r2SCAN meta-GGA predicts that ZnPtPuO6 (P-31c) has a convex hull distance ΔE_hull of 117 meV atom⁻¹, a cohesive energy (E_coh) of 4.71 eV atom⁻¹, a crystal density of 9.34 g/cm3 and a ΔH_f (incl. SOC) of -1.707 eV atom⁻¹. r2SCAN meta-GGA predicts that Li3Sc3TiSe8 (R-3m) has a convex hull distance ΔE_hull of 15 meV atom⁻¹, a cohesive energy (E_coh) of 4.49 eV atom⁻¹ and a crystal density of 4.30 g/cm3. r2SCAN meta-GGA predicts that CrPuO4(OH)2 (P-1) has a convex hull distance ΔE_hull of 148 meV atom⁻¹, a cohesive energy (E_coh) of 4.77 eV atom⁻¹, a crystal density of 6.34 g/cm3 and a ΔH_f (incl. SOC) of -1.977 eV atom⁻¹. r²SCAN+rVV10 predicts that CsAg3Se2 (P-3m1) has a convex hull distance ΔE_hull of 56 meV atom⁻¹, a cohesive energy (E_coh) of 3.09 eV atom⁻¹ and a crystal density of 5.42 g/cm3. r²SCAN+rVV10 predicts that C12H19NO4 (P21) has a convex hull distance ΔE_hull of 135 meV atom⁻¹, a cohesive energy (E_coh) of 4.59 eV atom⁻¹ and a crystal density of 1.36 g/cm3. r2SCAN meta-GGA gives CuCrZrS4 (Cm) a convex hull distance ΔE_hull of 52 meV atom⁻¹, a cohesive energy (E_coh) of 4.75 eV atom⁻¹ and a crystal density of 4.03 g/cm3. r²SCAN+rVV10 gives K2LiHgCl5 (Cmc21) a convex hull distance ΔE_hull of 11 meV atom⁻¹, a cohesive energy (E_coh) of 2.98 eV atom⁻¹, a crystal density of 3.38 g/cm3 and a ΔH_f (incl. SOC) of -1.777 eV atom⁻¹. r²SCAN+rVV10 predicts that KPbAcO3 (P21/m) has a convex hull distance ΔE_hull of 103 meV atom⁻¹, a cohesive energy (E_coh) of 5.00 eV atom⁻¹, a crystal density of 7.22 g/cm3 and a ΔH_f (incl. SOC) of -2.227 eV atom⁻¹. r²SCAN+rVV10 predicts that CsNa2LaCl6 (R3) has a convex hull distance ΔE_hull of 61 meV atom⁻¹, a cohesive energy (E_coh) of 3.95 eV atom⁻¹ and a crystal density of 2.97 g/cm3. r²SCAN+rVV10 gives Cu2SnCl6 (R3) a convex hull distance ΔE_hull of 0.0 meV atom⁻¹, a cohesive energy (E_coh) of 3.14 eV atom⁻¹, a crystal density of 3.73 g/cm3 and a ΔH_f (incl. SOC) of -0.955 eV atom⁻¹. r²SCAN+U predicts that Cs3SrPu2Cl9 (P-3m1) has a convex hull distance ΔE_hull of 14 meV atom⁻¹ and a crystal density of 3.94 g/cm3. r2SCAN meta-GGA predicts that Ca3In2Ge3O12 (Ia-3d) has a convex hull distance ΔE_hull of 0.0 meV atom⁻¹, a cohesive energy (E_coh) of 5.25 eV atom⁻¹ and a crystal density of 5.04 g/cm3. r²SCAN+rVV10 gives Cs2MgBe2Se4 (C2/m) a convex hull distance ΔE_hull of 38 meV atom⁻¹, a cohesive energy (E_coh) of 3.68 eV atom⁻¹ and a crystal density of 4.58 g/cm3. r2SCAN meta-GGA gives NASICON-type Ti4Sn(PO4)6 a convex hull distance ΔE_hull of 0.0 meV atom⁻¹, a cohesive energy (E_coh) of 5.85 eV atom⁻¹, a crystal density of 3.21 g/cm3 and a ΔH_f (incl. SOC) of -2.692 eV atom⁻¹. r²SCAN+rVV10 predicts that Bi4O4ICl3 (P4mm) has a convex hull distance ΔE_hull of 7 meV atom⁻¹, a cohesive energy (E_coh) of 3.64 eV atom⁻¹, a crystal density of 7.82 g/cm3 and a ΔH_f (incl. SOC) of -1.238 eV atom⁻¹. r²SCAN+U gives Ca2Mn2O5 (Pbam) a convex hull distance ΔE_hull of 33 meV atom⁻¹ and a crystal density of 4.35 g/cm3. r²SCAN+rVV10 predicts that TlSrSeBr (R3m) has a convex hull distance ΔE_hull of 33 meV atom⁻¹, a cohesive energy (E_coh) of 3.77 eV atom⁻¹, a crystal density of 5.54 g/cm3 and a ΔH_f (incl. SOC) of -1.610 eV atom⁻¹. r2SCAN meta-GGA gives beta-Na2S2 a convex hull distance ΔE_hull of 0.0 meV atom⁻¹, a cohesive energy (E_coh) of 3.02 eV atom⁻¹ and a crystal density of 2.08 g/cm3. Measurements on it find a density of 2.05 g/cm³ (β, Li2O2 type). r2SCAN meta-GGA gives Cs2Sr(SeO3)2 (R-3m) a convex hull distance ΔE_hull of 2 meV atom⁻¹, a cohesive energy (E_coh) of 4.09 eV atom⁻¹ and a crystal density of 4.48 g/cm3. r²SCAN+U gives NaMn(CO3)2 (P-1) a convex hull distance ΔE_hull of 0.0 meV atom⁻¹ and a crystal density of 3.15 g/cm3. r²SCAN+rVV10 gives Rb2YAcS4 (P2/m) a convex hull distance ΔE_hull of 26 meV atom⁻¹, a cohesive energy (E_coh) of 4.93 eV atom⁻¹, a crystal density of 4.29 g/cm3 and a ΔH_f (incl. SOC) of -2.156 eV atom⁻¹. r²SCAN+rVV10 predicts that Y4RhCl5 (C2/m) has a convex hull distance ΔE_hull of 54 meV atom⁻¹, a cohesive energy (E_coh) of 4.95 eV atom⁻¹ and a crystal density of 3.93 g/cm3. r2SCAN meta-GGA gives SrRuO3 (C2/m) a convex hull distance ΔE_hull of 131 meV atom⁻¹, a cohesive energy (E_coh) of 5.24 eV atom⁻¹ and a crystal density of 6.13 g/cm3. As measured, SrRuO3 (orthorhombic, Pnma) has a density of 6.484 g/cm³. r²SCAN+rVV10 predicts that SrIn2NpBr8 (P2/m) has a convex hull distance ΔE_hull of 135 meV atom⁻¹, a cohesive energy (E_coh) of 3.48 eV atom⁻¹, a crystal density of 4.43 g/cm3 and a ΔH_f (incl. SOC) of -1.469 eV atom⁻¹. r²SCAN+rVV10 predicts that FrLiCu2Cl4 (I222) has a convex hull distance ΔE_hull of 56 meV atom⁻¹, a crystal density of 3.74 g/cm3 and a ΔH_f (incl. SOC) of -1.382 eV atom⁻¹. r²SCAN+rVV10 gives ordered Mg0.5Cd0.5Se (Pmc21) a convex hull distance ΔE_hull of 12 meV atom⁻¹, a cohesive energy (E_coh) of 3.23 eV atom⁻¹ and a crystal density of 4.50 g/cm3. r²SCAN+U predicts that Tl2HgPu3O12 (P-1) has a convex hull distance ΔE_hull of 196 meV atom⁻¹ and a crystal density of 7.92 g/cm3. r2SCAN meta-GGA predicts that Gd2O2(CN2) (P63/mmc) has a convex hull distance ΔE_hull of 0.0 meV atom⁻¹, a cohesive energy (E_coh) of 6.73 eV atom⁻¹ and a crystal density of 6.31 g/cm3. r²SCAN+U gives BiMnPaO6 (P312) a convex hull distance ΔE_hull of 195 meV atom⁻¹, a crystal density of 8.22 g/cm3 and a ΔH_f (incl. SOC) of -2.335 eV atom⁻¹. r2SCAN meta-GGA predicts that Ba3Mg2Cu2P4 (P-3m1) has a convex hull distance ΔE_hull of 8 meV atom⁻¹, a cohesive energy (E_coh) of 3.80 eV atom⁻¹ and a crystal density of 4.45 g/cm3. r²SCAN+U predicts that Li8Mn2Pa2O11 (P1) has a convex hull distance ΔE_hull of 68 meV atom⁻¹, a crystal density of 5.22 g/cm3 and a ΔH_f (incl. SOC) of -2.618 eV atom⁻¹. r²SCAN+U predicts that MgMnSc2O6 (R-3) has a convex hull distance ΔE_hull of 92 meV atom⁻¹ and a crystal density of 4.17 g/cm3.